At the r2SCAN+SOC level, electron carriers in lithium yttrium double molybdate (P1̄) (remark: The electrons are so heavy that they may hop rather than move in bands, which the calculation assumes) shows a highest power factor over relaxation time (300 K) of 4.3 ×10¹⁰ W/(m K² s), a highest power factor over relaxation time (600 K) of 5.1 ×10¹⁰ W/(m K² s) and a highest power factor over relaxation time (900 K) of 5.0 ×10¹⁰ W/(m K² s).
At the r2SCAN+SOC level, electrons in KNbS2 (P63/mmc) (remark: The undoped crystal's own electrons and holes change the coefficient by 10 μV/K or more up to 10¹⁸ per cm³ at 900 K, and the second set's often at heavier doping and lower temperature too. Those values hang on the gap, and on giving electrons and holes the same relaxation time. r2SCAN usually makes a gap too narrow. HSE06 gives these bands a gap of 1.29 eV) shows a highest power factor over relaxation time (600 K) of 69 ×10¹⁰ W/(m K² s) and a highest power factor over relaxation time (900 K) of 90 ×10¹⁰ W/(m K² s).
According to HSE06+SOC, electron carriers in AgCu₂PS₄ (I4̄2m) has a highest power factor over relaxation time (with a coefficient of at least 100 microvolt per K, 300 K) of 7.7 ×10¹⁰ W/(m K² s).
According to HSE06+SOC, electron carriers in pyrite-type ruthenium(IV) sulfide (Pa3̄) has a highest power factor over relaxation time (300 K) of 2.5 ×10¹⁰ W/(m K² s), a highest power factor over relaxation time (600 K) of 6.9 ×10¹⁰ W/(m K² s) and a highest power factor over relaxation time (900 K) of 12 ×10¹⁰ W/(m K² s).
At the HSE06+SOC level, electron carriers in rock salt potassium fluoride shows a highest power factor over relaxation time (300 K) of 3.1 ×10¹⁰ W/(m K² s), a highest power factor over relaxation time (600 K) of 8.6 ×10¹⁰ W/(m K² s) and a highest power factor over relaxation time (900 K) of 16 ×10¹⁰ W/(m K² s).
According to r2SCAN+SOC, electrons in SrSnF6 (Fm-3m) has a highest power factor over relaxation time (300 K) of 3.5 ×10¹⁰ W/(m K² s), a highest power factor over relaxation time (600 K) of 9.3 ×10¹⁰ W/(m K² s) and a highest power factor over relaxation time (900 K) of 16 ×10¹⁰ W/(m K² s).
At the HSE06+SOC level, hole-type charge carriers in PtN₂S₂ (C2/m) shows a highest power factor over relaxation time (300 K) of 29 ×10¹⁰ W/(m K² s), a highest power factor over relaxation time (600 K) of 51 ×10¹⁰ W/(m K² s) and a highest power factor over relaxation time (900 K) of 71 ×10¹⁰ W/(m K² s).
According to HSE06+SOC, electron carriers in half-Heusler LuNiBi (F4̄3m) has a highest power factor over relaxation time (300 K) of 21 ×10¹⁰ W/(m K² s), a highest power factor over relaxation time (600 K) of 49 ×10¹⁰ W/(m K² s) and a highest power factor over relaxation time (900 K) of 82 ×10¹⁰ W/(m K² s).
At the HSE06+SOC level, electron carriers in orthorhombic silver tantalate shows a highest power factor over relaxation time (300 K) of 25 ×10¹⁰ W/(m K² s), a highest power factor over relaxation time (600 K) of 63 ×10¹⁰ W/(m K² s) and a highest power factor over relaxation time (900 K) of 97 ×10¹⁰ W/(m K² s).
At the r2SCAN+SOC level, hole-type charge carriers in PNF₂ (Cmc2₁) shows a highest power factor over relaxation time (300 K) of 38 ×10¹⁰ W/(m K² s), a highest power factor over relaxation time (600 K) of 59 ×10¹⁰ W/(m K² s) and a highest power factor over relaxation time (900 K) of 69 ×10¹⁰ W/(m K² s).
According to HSE06+SOC, electron carriers in LaYCrN₄ (P2₁/m) has a highest power factor over relaxation time (300 K) of 11 ×10¹⁰ W/(m K² s), a highest power factor over relaxation time (600 K) of 22 ×10¹⁰ W/(m K² s) and a highest power factor over relaxation time (900 K) of 31 ×10¹⁰ W/(m K² s).
At the HSE06+SOC level, hole-type charge carriers in ZrAsO₄ (Cm) shows a highest power factor over relaxation time (300 K) of 13 ×10¹⁰ W/(m K² s), a highest power factor over relaxation time (600 K) of 18 ×10¹⁰ W/(m K² s) and a highest power factor over relaxation time (900 K) of 17 ×10¹⁰ W/(m K² s).
At the HSE06+SOC level, hole-type charge carriers in ZnBeTe₂ (P4̄m2) shows a highest power factor over relaxation time (300 K) of 5.2 ×10¹⁰ W/(m K² s), a highest power factor over relaxation time (600 K) of 17 ×10¹⁰ W/(m K² s) and a highest power factor over relaxation time (900 K) of 32 ×10¹⁰ W/(m K² s).
At the r2SCAN+SOC level, electron carriers in Ca₂ZrO₄ (Pbam) shows a highest power factor over relaxation time (with a coefficient of at least 100 microvolt per K, 300 K) of 5.4 ×10¹⁰ W/(m K² s).
At the HSE06+SOC level, electron carriers in Zr₂ON₂ (P1) shows a highest power factor over relaxation time (300 K) of 3.4 ×10¹⁰ W/(m K² s), a highest power factor over relaxation time (600 K) of 9.5 ×10¹⁰ W/(m K² s) and a highest power factor over relaxation time (900 K) of 16 ×10¹⁰ W/(m K² s).
According to HSE06+SOC, hole-type charge carriers in Ba₂ZnAsN (P2₁/m) has a highest power factor over relaxation time (300 K) of 13 ×10¹⁰ W/(m K² s), a highest power factor over relaxation time (600 K) of 23 ×10¹⁰ W/(m K² s) and a highest power factor over relaxation time (900 K) of 31 ×10¹⁰ W/(m K² s).
According to HSE06+SOC, electron carriers in Ruddlesden–Popper Sr₃Ti₂O₇ (I4/mmm) has a highest power factor over relaxation time (300 K) of 8.1 ×10¹⁰ W/(m K² s), a highest power factor over relaxation time (600 K) of 20 ×10¹⁰ W/(m K² s) and a highest power factor over relaxation time (900 K) of 31 ×10¹⁰ W/(m K² s).
According to r2SCAN+SOC, electrons in Ga4Sb3As (I-42m) (remark: The undoped crystal's own electrons and holes change the coefficient by 10 μV/K or more up to 10¹⁸ per cm³ at 600 K and up to 10¹⁹ at 900 K, and the second set's often at heavier doping and lower temperature too. Those values hang on the gap, and on giving electrons and holes the same relaxation time. r2SCAN usually makes a gap too narrow. HSE06 gives these bands a gap of 0.73 eV) has a highest power factor over relaxation time (with a coefficient of at least 100 microvolt per K, 300 K) of 3.9 ×10¹⁰ W/(m K² s), a highest power factor over relaxation time (with a coefficient of at least 100 microvolt per K, 600 K) of 17 ×10¹⁰ W/(m K² s) and a highest power factor over relaxation time (with a coefficient of at least 100 microvolt per K, 900 K) of 49 ×10¹⁰ W/(m K² s).
At the HSE06+SOC level, hole-type charge carriers in Hf₂Se₃S₃ (Pm) shows a highest power factor over relaxation time (300 K) of 6.8 ×10¹⁰ W/(m K² s), a highest power factor over relaxation time (600 K) of 14 ×10¹⁰ W/(m K² s) and a highest power factor over relaxation time (900 K) of 20 ×10¹⁰ W/(m K² s).
According to r2SCAN+SOC, electron carriers in irarsite (IrAsS) (P2₁3) has a highest power factor over relaxation time (with a coefficient of at least 100 microvolt per K, 300 K) of 2.8 ×10¹⁰ W/(m K² s).
According to HSE06+SOC, hole-type charge carriers in Cd(C₄H₃N₂Cl)₂(SCN)₂ (P1̄) (remark: The holes are so heavy that they may hop rather than move in bands, which the calculation assumes) has a highest power factor over relaxation time (300 K) of 8.3 ×10¹⁰ W/(m K² s), a highest power factor over relaxation time (600 K) of 6.8 ×10¹⁰ W/(m K² s) and a highest power factor over relaxation time (900 K) of 5.9 ×10¹⁰ W/(m K² s).
At the HSE06+SOC level, hole-type charge carriers in bismuth oxysulphide (Pnnm) shows a highest power factor over relaxation time (with a coefficient of at least 100 microvolt per K, 300 K) of 12 ×10¹⁰ W/(m K² s).
According to HSE06+SOC, hole-type charge carriers in scandium metaphosphate (Cc) (remark: The holes are so heavy that they may hop rather than move in bands, which the calculation assumes) has a highest power factor over relaxation time (300 K) of 8.9 ×10¹⁰ W/(m K² s), a highest power factor over relaxation time (600 K) of 8.3 ×10¹⁰ W/(m K² s) and a highest power factor over relaxation time (900 K) of 7.5 ×10¹⁰ W/(m K² s).
According to HSE06+SOC, electron carriers in BaZnOTe (P6₃mc) has a highest power factor over relaxation time (300 K) of 15 ×10¹⁰ W/(m K² s), a highest power factor over relaxation time (600 K) of 44 ×10¹⁰ W/(m K² s) and a highest power factor over relaxation time (900 K) of 78 ×10¹⁰ W/(m K² s).